Computed values

NYZr (P-6m2)
functional: r2SCAN meta-GGA
formation energy per atom: -1.19 eV per atom

BaFI2In (P4/nmm)
functional: optB86b-vdW
formation energy per atom: -1.99 eV per atom

Ag4In3 (I4/mmm)
functional: r2SCAN meta-GGA
formation energy per atom: -0.01 eV per atom

AlFe4Ge (P3m1)
functional: r2SCAN meta-GGA
formation energy per atom: -0.05 eV per atom